DFT results

r²SCAN gives tetragonal Mn₃Fe in I4/mmm a magnetic moment on the iron atom of 2.55 Bohr magnetons.
r2SCAN + spin-orbit coupling predicts that holes in HT-TiPtGe in Pnma (remark: The undoped crystal's own electrons and holes change the coefficient by 10 μV/K or more up to 10²⁰ per cm³ at 300 K, up to 10²¹ at 600 K and up to 10²¹ at 900 K, and the second set's often at heavier doping and lower temperature too. Those values hang on the overlap, and on giving electrons and holes the same relaxation time. HSE06 gives these bands no gap) has a Seebeck coefficient S at T = 300 K and doping concentration 1e+18 cm⁻³ of 25 μV/K, a Seebeck coefficient S at T = 300 K and doping concentration 1e+19 cm⁻³ of 28 μV/K, a Seebeck coefficient S at T = 300 K and doping concentration 1e+20 cm⁻³ of 54 μV/K and a Seebeck coefficient S at T = 300 K and doping concentration 1e+21 cm⁻³ of 67 μV/K.
r2SCAN+U+rVV10 predicts that KMgVBr6 in C2/c has a spontaneous magnetization of 0.084 T.
HSE06 + spin-orbit coupling gives electron carriers in tetragonal Na₂[B(OH)₄]Cl in P4/nmm a max. power factor/τ (T = 300 K) of 2.9 ×10¹⁰ W/(m K² s), a max. power factor/τ (T = 600 K) of 8.1 ×10¹⁰ W/(m K² s) and a max. power factor/τ (T = 900 K) of 15 ×10¹⁰ W/(m K² s).
r²SCAN gives the (0001) surface of Hf3Cu4Si2 in P-62m (ending in Cu3Si2 over Hf3Cu) a WF of 4.9 eV.
r2SCAN+U predicts that orthorhombic RbPuBr₃ in Pnma has a formation energy relative to the convex hull of 0.0 meV per atom and a volumetric mass density of 5.34 g/cm³.
HSE06 predicts that the V_Co[0] defect in tetragonal Mg₂Rh₅CoB₂ in P4/mbm (simulation box of 40 atoms) has an electronic density of states near the Fermi level (within about 0.4 eV) of 0.275 states/eV per atom, a spin polarisation near the Fermi level of -3.88 %, a total spin moment per cell of 9.533 Bohr magnetons and a largest local spin magnetic moment μ_spin of 2.508 Bohr magnetons.
r2SCAN+rVV10 gives the (11-2) surface of K2HgZn2GeTe6 in C2/c a specific surface energy of 0.3 J m⁻².
r²SCAN predicts that monoclinic KVOF₄ in P2₁/c has a hole band mass in a direction inclined at 2° to [001] of 6.2 m₀, a hole eff. mass (b direction) of 14 m₀ and a hole effective mass at 2° from the normal to the bc plane of 31 m₀.
r2SCAN+rVV10 with HSE06 band edges gives Ce on Hf's site in HfS2 in P63/mmc a ZPL (h⁺ capture at q = -1) of 1.59 eV, a relaxation energy for hole capture in charge state -1 of 0.28 eV, a ⟨ħω⟩ (h⁺ capture, initial q = -1) of 33 meV, a lower limit of the Huang-Rhys parameter for hole capture at q = -1 of 8.5, a classical barrier for nonradiative hole capture in charge state -1 of 1.50 eV and an emission maximum assuming radiative hole capture by a center of charge -1 of 1.31 eV.
r2SCAN+rVV10 gives TlYIn2Br6 in R3 a formation energy from the elements of -1.3 eV per atom.
CHGNet 0.3.0 (machine-learned potential) predicts that rhombohedral K₃WO₃F₃ in R3 has a bulk elastic modulus of 24 GPa.